Simulation summary

Compound & Space group & Theory & Result \\
\hline
Sc15W8Ru24N12 & P-3 & r²SCAN & volume of the conventional unit cell 791.2 Å³; number of atoms in the cell 59 \\
Ra2GeO4 & Pnma, #62 & r²SCAN & volume of the conventional unit cell (Z = 4) 507.4 Å³ \\
Ir5HfSc4 & P4/mmm, #123 & r²SCAN & volume of the conventional unit cell (Z = 1) 167.9 Å³ \\
BiPtRhLi & F-43m, #216 & GGA-PBEsol & volume of the conventional unit cell 261.0 Å³; number of atoms in the cell 16 \\
AlB2-type Ga2Ba & - & MACE-MPA-0 (machine-learned potential) & volume of the conventional unit cell 87.72 Å³; number of formula units Z 1 \\
AuAgCa2O4 & Cmce, #64 & r²SCAN & volume of the conventional unit cell 438.7 Å³; number of formula units Z 4 \\
LiCaSr & P4/nmm, #129 & HSE & volume of the conventional unit cell (6 atoms) 252.5 Å³; volume per atom 42.08 Å³ \\
NaCa2Si3O8(OH) & P-1 & r²SCAN & volume of the conventional unit cell (32 atoms) 382.7 Å³; volume per atom 11.96 Å³ \\